First-principles data

Task: estimate the vdW-DF3-opt2 result for ZrTe in P63mc, No. 186 (remark: doubtful: it includes the strain energy of another functional's geometry).
Answer: ΔE (vs. I41md phase) 567.3 meV/atom